{"compound": "γ′-GaSe", "space_group": "R-3m", "method": "r2SCAN+rVV10", "vibrational contribution to the free energy at 50 K [meV per atom]": 30, "vibrational contribution to the free energy at 100 K [meV per atom]": 25, "vibrational contribution to the free energy at 200 K [meV per atom]": 5, "vibrational contribution to the free energy at 298 K [meV per atom]": -27, "vibrational contribution to the free energy at 600 K [meV per atom]": -166, "vibrational contribution to the free energy at 1000 K [meV per atom]": -411}